Calculated properties

| formula | space group | case | method | remark | result |
|---|---|---|---|---|---|
| TiAl4 intermetallic | I4/m, No. 87 | - | DFT-PBEsol | - | formation energy per atom -0.22 eV/atom |
| orthorhombic Bi2O9SrTa2 | Cmc21, No. 36 | p-type transport | r²SCAN with spin–orbit coupling | - | thermoelectric power at 600 K and a carrier density of 1e+18 cm⁻³ 812 uV/K; thermoelectric power at 600 K and a carrier density of 1e+19 cm⁻³ 614 uV/K; thermoelectric power at 600 K and a carrier density of 1e+20 cm⁻³ 416 uV/K; thermoelectric power at 600 K and a carrier density of 1e+21 cm⁻³ 218 uV/K |
| barium platinum palladium arsenide (Ba2Pt2Pd2As3) | I-4m2, No. 119 | - | PET-MAD-S 1.6 (machine-learned potential) | without LO-TO splitting | maximum zone-center phonon frequency (no LO-TO splitting) 216 cm-1 |
| mercury palladium telluride (HgPd2Te3) | P-3m1, No. 164 | - | r²SCAN+rVV10 | - | shear modulus μ 19 GPa; modulus of elasticity 52 GPa |
| Mn2Pt5Al intermetallic | Pbam, No. 55 | - | DFT-r2SCAN | - | DOS at the Fermi level 0.32 per eV per atom |
| Fe13CoIr2 intermetallic | P4/mmm, No. 123 | - | DFT (LDA) | - | density of states within about 0.4 eV of the Fermi energy 0.935 states/eV per atom; degree of spin polarisation around EF 4.87 %; maximum site-projected spin moment 2.493 μB |
| K4Mg3Rb2Se6Si3Te6(100) surface | Cmm2, No. 35 | - | r²SCAN+rVV10 | - | surface ionisation energy I at the semilocal level 3.16 eV; surface χ (semilocal DFT) 1.02 eV |
| AgCuLa2O2S2 | P-4m2, No. 115 | p-type transport | r²SCAN with spin–orbit coupling | - | maximum power factor per unit relaxation time (PF/τ) at 300 K 10 ×10¹⁰ W/(m K² s); maximum power factor per unit relaxation time (PF/τ) at 600 K 21 ×10¹⁰ W/(m K² s); maximum power factor per unit relaxation time (PF/τ) at 900 K 29 ×10¹⁰ W/(m K² s) |
| BeGeO4Sr | I-4, No. 82 | - | DFT-r2SCAN | - | VB1–VB2 splitting 0.00 eV |
| cobalt iridium copper silicide (CoIrCuSi) | F-43m, No. 216 | - | DFT-r2SCAN | - | magnitude of the Co spin magnetic moment with spin-orbit coupling 1.30 μB |
| LaSc2Pd4Zn intermetallic | R-3m, No. 166 | - | DFT-r2SCAN | - | DOS at the Fermi level 0.64 per eV per atom |
| sodium manganese fluoride (NaMnF3) | Pnma, No. 62 | - | rVV10 | - | isotropic modulus of rigidity 25.2 GPa; polycrystalline elastic modulus E 67.1 GPa; isotropic Poisson ratio ν 0.330; C11 118 GPa; C12 46.7 GPa; C13 55.6 GPa |
| C14H14ClNO4 | Cc, No. 9 | - | r²SCAN+rVV10 | - | formation energy relative to the convex hull 254 meV per atom; cohesive energy (E_coh) 4.92 eV/atom; D_calc 1.47 g/cc |
| yttrium molybdenum oxide (Y2MoO6) | Ccce, No. 68 | - | DFT-PBEsol | - | formation energy per atom -3.02 eV/atom |
| Fe8Ga7BTe8O48 | P3 | - | DFT-HSE06 | - | theoretical energy band gap 3.33 eV |
| LaLu(PO4)2 | I-4m2 | - | DFT-HSE06 | - | theoretical Eg^dir 7.56 eV; theoretical band-gap energy (incl. SOC) 7.56 eV; D_calc 5.49 g/cc; energy above the lowest-energy combination of other phases 51 meV per atom |
| magnesium rhodium germanide (Mg4Rh7Ge6) | Im-3m, No. 229 | (111) slab | RPBE | - | DFT-RPBE adsorption energy E_ads of H -0.55 eV; OH adsorption energy (RPBE) -0.31 eV; difference in adsorption energy (H minus OH) calculated with the RPBE functional -0.24 eV |
| ZrTiN | Pmmn | - | DFT-r2SCAN | - | pressure coefficient of the highest-frequency mode 4.9 cm-1/GPa; mode Grüneisen parameter γ of the highest optical phonon 1.23; minimum mode Grüneisen parameter γ_min (ω ≥ 50 cm-1) 0.48; volumetric elastic modulus 157 GPa |
| lithium tantalum oxide (LiTa3O8) | C2/c, No. 15 | substitutional chlorine on the oxygen site, 8f lattice site located at 0.15, 0.05, 0.06 | r²SCAN with HSE06 band edges | - | zero-phonon energy for hole capture at a centre of charge 0 4.53 eV; relaxation energy for hole capture in charge state 0 0.73 eV; average phonon energy for hole capture in charge state 0 80 meV; lower bound on the electron–phonon coupling strength (Huang–Rhys S) for hole capture at defect charge 0 9.0; classical barrier height Eb for nonradiative h⁺ capture at q = 0 4.99 eV; Eem (radiative h⁺ capture, initial charge 0) 3.81 eV |
| niobium vanadium antimonide (NbVSb4) | Cm, No. 8 | double counting: fixed, bands: pbesol, kelvin: 600 | PBEsol+DMFT at 600 K with a fixed double counting | - | share of the density of states projected onto magnetic ions at the poorer gap edge in dynamical mean-field theory (0 if there is no gap or a wide band sets it) 0.00 % |
| BaC2N2O2 | R-3c, No. 167 | - | DFT-r2SCAN | - | mean Bader basin volume V_Bader of Ba 25.4 Å3; mean Bader basin volume V_Bader of C 4.5 Å3; mean Bader basin volume V_Bader of O 15.3 Å3; mean Bader basin volume V_Bader of N 16.1 Å3 |
| B2 PdZn | Pm-3m | - | DFT-r2SCAN | - | mean Bader basin volume V_Bader of Pd 16.7 Å3; mean Bader basin volume V_Bader of Zn 11.2 Å3 |
| VWRhIr | I-4m2 | - | DFT-r2SCAN | - | ratio of absorption cross-section to particle volume for a small sphere suspended in water at wavelengths of 400 to 700 nm 8.0 μm²/μm³; ratio of absorption cross-section to particle volume for a small sphere suspended in water at wavelengths of 700 to 1350 nm 4.5 μm²/μm³ |
| Pb6S5 | C2/m | - | r²SCAN+rVV10 | - | lead 6s density of states at the Fermi energy per eV per lead atom 0.005; lead 6p density of states at the Fermi energy per eV per lead atom 0.065; sulfur 3p density of states at the Fermi energy per eV per sulfur atom 0.015 |
| La4NiSn3 | Pmm2 | - | DFT-r2SCAN | - | La 5d PDOS per atom integrated over occupied states 2.1; La 5d-band center vs. EF (occupied states) -1.59 eV; La 4f PDOS per atom integrated over occupied states 0.1; La 4f-band center vs. EF (occupied states) -1.24 eV; Ni 3d PDOS per atom integrated over occupied states 8.9; Ni 3d-band center vs. EF (occupied states) -1.47 eV |
| tantalum antimonide (TaSb2) | P-1, No. 2 | - | DFT-r2SCAN | - | cell volume per atom 22.8 Å³/atom |
| AsB2Bi3Ga2 | C2, No. 5 | - | AM05 | - | density of states within about 0.2 eV of the Fermi energy 0.030 states/eV per atom |
| AuBr | P42/ncm | holes | r²SCAN with spin–orbit coupling | - | maximum power factor per unit relaxation time (PF/τ) at 300 K 25 ×10¹⁰ W/(m K² s); maximum power factor per unit relaxation time (PF/τ) at 600 K 52 ×10¹⁰ W/(m K² s); maximum power factor per unit relaxation time (PF/τ) at 900 K 75 ×10¹⁰ W/(m K² s) |
| Cs2CaAg2(SCN)6·2H2O | P21/c, No. 14 | - | r²SCAN+rVV10 | - | electron DOS effective mass 1.2 m_e; effective DOS Nc (T = 300 K) 3.4e+19 per cm³; energy distance from the lowest conduction band to the next 0.04 eV; hole mass 3.7 m_e; valence band DOS mass 4.5 m_e; effective valence band density of states (300 K) 2.4e+20 per cm³ |
| indium gallium zinc oxide (InGaZnO4) | - | Na_i migration, ordered crystalline, 1+ charge state | RPA+ on HSE06's orbitals | this method missed its lab check | migration barrier along [0 1 0] 0.78 eV |
| Pd5Pt3 intermetallic | R-3m, No. 166 | - | DFT-r2SCAN | - | Pd 4d PDOS per atom integrated over occupied states 9.2; Pd 4d-band center vs. EF (occupied states) -2.70 eV; Pt 5d PDOS per atom integrated over occupied states 8.9; Pt 5d-band center vs. EF (occupied states) -3.19 eV |
| MgAu7Al2 intermetallic | I4/mmm, No. 139 | - | DFT-r2SCAN | - | single-crystal elastic constant C11 161 GPa; single-crystal elastic constant C12 86.9 GPa; single-crystal elastic constant C13 107 GPa; single-crystal elastic constant C33 171 GPa; single-crystal elastic constant C44 37.7 GPa; single-crystal elastic constant C66 12.7 GPa |